DFT-r2SCAN predicts that Ru2RhAl3 (P4/mmm, No. 123) has a DOS at EF of 0.61 per eV per atom.